Formula  Symmetry  Theory  Remark  Total magnetic moment per formula unit [μB]
CuCoPtNi  No. 47  DFT (PBEsol)  another spin order may be lower  2.78